v2-sregTM gives A15 Mo3Pt (Pm-3n, no. 223) a density of states within about 0.4 eV of the Fermi level of 0.970 states/eV per atom.

r2SCAN+SOC predicts that electrons in CaHfGeO5 (C2/c) has a Seebeck coefficient at 900 K (doping 1e+18 per cm³) of -537 μV/K, a Seebeck coefficient at 900 K (doping 1e+19 per cm³) of -341 μV/K and a Seebeck coefficient at 900 K (doping 1e+20 per cm³) of -159 μV/K.

vdW-DF-C09 predicts that Na2H16SO12 (P-1, no. 2) (+2.25% biaxial strain in the (001) plane, other dimensions held) has a calculated band gap of 5.06 eV.

r2SCAN+D3(BJ)-ATM+SOC predicts that a (100)-oriented surface of LaSc2Al2 (P4/mbm, no. 127) (8.5 Å film) has a work function of 3.98 eV.

HSE06 hybrid DFT predicts that Ga2Si2O7 (P2_1/c, no. 14) has a net magnetic moment of 0.00 μB per atom.

r2SCAN+U predicts that BiVO(PO4) (P-1, no. 2) has an energy above hull of 67 meV/atom, a density of 5.98 g/cm³ and a formation energy with spin-orbit coupling of -2.141 eV/atom.

HSE06 hybrid DFT gives Mg3HfBe2B26 (P-1, no. 2) a calculated band gap of 1.18 eV.

r2SCAN meta-GGA gives Ac2AlN3 (Cmce, no. 64) a mean Bader charge (Al) of 2.45 e, a mean Bader charge (Ac) of 1.98 e and a mean Bader charge (N) of -2.14 e.

vdW-DF-C09 predicts that NiCrF5 (C2/c, no. 15) has a largest spin moment on one atom of 2.712 μB.

r2SCAN+rVV10 predicts that Cs5Cu3I2Cl6 (Cmcm, no. 63) has a formation energy of -1.60 eV per atom.

r2SCAN meta-GGA predicts that a (112)-oriented surface of Ca2MnPt3Ge4 (P-4m2, no. 115) (top layer PtGe, then Ca2MnPtGe2) has a surface energy of 0.94 J/m².

EAM (force field) predicts that Pt5Pd4 (Immm, no. 71) has a bulk modulus of 268 GPa.

r2SCAN+SOC gives conduction electrons in CuBe2GaTe4 (I-42m, no. 121) (remark: The undoped crystal's own electrons and holes change the coefficient by 10 μV/K or more up to 10¹⁸ per cm³ at 900 K, and the second set's often at heavier doping and lower temperature too. Those values hang on the gap, and on giving electrons and holes the same relaxation time. r2SCAN usually makes a gap too narrow. HSE06 gives these bands a gap of 1.37 eV) a Seebeck coefficient at 600 K (doping 1e+18 per cm³) of -457 μV/K, a Seebeck coefficient at 600 K (doping 1e+19 per cm³) of -264 μV/K and a Seebeck coefficient at 600 K (doping 1e+20 per cm³) of -107 μV/K.

HSE06 hybrid DFT predicts that MgTl2Se4 (P-42m) has a density of 5.967 g/cm³, a mean distance to the nearest neighbour of 2.611 Å, a lattice constant a of 5.938 Å, a lattice constant c of 5.912 Å and a mean distance from the Tl site to its 4 nearest neighbours of 2.666 Å.

HSE06 hybrid DFT predicts that InB5P3Sb3 (P3m1) has a density of states within about 0.4 eV of the Fermi level of 0.116 states/eV per atom.

r2SCAN meta-GGA gives Ag3P11 (Cm) a band edge's slope at 300 K (valence edge at a fixed lattice) of 0.01 meV/K, a band edge's zero point shift (valence edge at a fixed lattice) of 4 meV and a band edge's shift at 300 K (valence edge at a fixed lattice) of 7 meV.

r2SCAN+U predicts that Cs3Ba2PuO6 (C2/m, no. 12) has a sizes of spin moments (with spin-orbit coupling, Pu) of 2.65 μB and a net spin moment (with spin-orbit coupling) of 2.84 μB per formula unit.

r2SCAN+rVV10 gives CuCrTe4 (P2/m) an elastic constant (C46) of -3.6 GPa.

HSE03 gives a (010)-oriented surface of Ba2SrReO6 (C2/m, no. 12) (6.0 Å film) (remark: doubtful: it includes the strain energy of another functional's geometry) a surface energy of 0.73 J/m².

r2SCAN meta-GGA predicts that BaMg9Pt2 (I4_1/amd, no. 141) has an absorption of a small sphere in water (400 to 700 nm) of 22 μm²/μm³ and an absorption of a small sphere in water (700 to 1350 nm) of 4.0 μm²/μm³.

r2SCAN meta-GGA predicts that MgAl3GeN5 (Pc, no. 7) has a formation energy of -1.26 eV per atom.

rev-vdW-DF2 gives Hg2GeTe4 (I-4, no. 82) a volume of 34.0 Å³ per atom.

PET-OMAD-S+D3(BJ) (machine-learned potential) gives Al2SSe2 (Cc, no. 9) a lowest optical phonon at the zone centre (negative if imaginary) of 67.21 cm⁻¹.

HSE06 hybrid DFT gives HfZrCoNi (Amm2, no. 38) (remark: doubtful: it includes the strain energy of another functional's geometry) a formation energy of -0.27 eV per atom.

r2SCAN+rVV10 predicts that C6H13N3O9S2 (P-1, no. 2) has a mean Bader basin volume (C) of 9.2 Å³, a mean Bader basin volume (H) of 3.2 Å³, a mean Bader basin volume (O) of 17.4 Å³, a mean Bader basin volume (N) of 14.3 Å³ and a mean Bader basin volume (S) of 3.9 Å³.

r2SCAN meta-GGA gives SrAgAlF6 (P-31c) a shear modulus of 21.8 GPa, a Young's modulus of 58.7 GPa, a Poisson ratio of 0.34, a density of 4.24 g/cm³, a hydrostatic bulk modulus of 55.8 GPa and a universal anisotropy index of 1.7.

DD-RSH-CAM predicts that a P vacancy in Zn2Si2As3P (C2, no. 5) has a transition level above valence band (+1/0) of 0.74 eV, a transition level below conduction band (+1/0) of 1.06 eV, a transition level above valence band (0/-1) of 0.78 eV and a transition level below conduction band (0/-1) of 1.02 eV.

r2SCAN+rVV10 gives Al(110) on top of KNbO3(010) a shortest distance across of 1.75 Å and an interface dipole of 0.0406 eV.

r2SCAN+rVV10 predicts that a (110)-oriented surface of SrLa3Te4 (Cmmm, no. 65) (top layer 2 Te, then 2 La) has a work function of 4.99 eV.

r2SCAN+SOC gives Fe14CoAl (Cmmm, no. 65) an orbital moments (spins along c, Co) of 0.065 μB and an orbital moments (spins along a, Co) of 0.065 μB.

HSE06 hybrid DFT gives NbS2 (P-6m2, no. 187) a calculated band gap of 0.46 eV. Experimentally, NbS2 (phase not stated) has a band gap of 0 eV (a metal, no gap).

r2SCAN meta-GGA predicts that NaNbS2 (P6_3/mmc, no. 194) has a hole mass (in the ab plane) of 0.76 m_e and a hole mass (along c) of 0.52 m_e.